We ran MACE-MPA-0 (machine-learned potential) on AgLiCdSiS4 (I-4) and found that its unit cell volume (Z = 2) is 352.1 Å³.
We ran PET-MAD-S 1.6 (machine-learned potential) on hexagonal TaCsBr3 (P63/mmc) and found that its unit cell volume is 313.1 Å³ and its number of formula units Z is 2.
When orthorhombic BrI (Cmcm) is calculated with PET-OMAD-S+D3(BJ) (machine-learned potential), the conventional cell volume (8 atoms) is 258.9 Å³ and the volume per atom is 32.36 Å³.
We ran PBEsol on trigonal GaAl2In9N12 (P31m) and found that its unit cell volume (24 atoms) is 341.3 Å³.
When trigonal HgZn5Se5Te (P3m1) is calculated with LDA, the unit cell volume is 284.8 Å³, the number of formula units Z is 1 and the volume per atom is 23.73 Å³.
We ran PET-OMat-S (machine-learned potential) on trigonal Cd6Mg2S5Se3 (P3m1) and found that its unit-cell volume (16 atoms) is 427.8 Å³ and its volume per atom is 26.74 Å³.
We ran MACE-MPA-0 (machine-learned potential) on YNbO4 (P2/c) and found that its unit cell volume is 152.8 Å³, its number of atoms in the cell is 12 and its volume per atom is 12.73 Å³.
We ran r²SCAN+rVV10 on tetragonal Bi2MnTi4 (I4/mcm) and found that its volume of the unit cell (28 atoms) is 552.4 Å³.
When tetragonal Al3AsSb2 (P-4m2) is calculated with PBEsol, the conventional cell volume is 323.5 Å³, the number of formula units Z is 2 and the volume per atom is 26.96 Å³.
When C24H20Br2N2O4 (P-1) is calculated with r²SCAN+rVV10, the cell volume V (52 atoms) is 519.5 Å³.
We ran PBEsol on orthorhombic AlCuTe2 (Pmn21) and found that its unit cell volume is 216.5 Å³ and its number of atoms in the cell is 8.
We ran PBEsol on tetragonal ZnIn (I41/amd) and found that its unit cell volume (Z = 4) is 159.1 Å³ and its volume per atom is 19.89 Å³.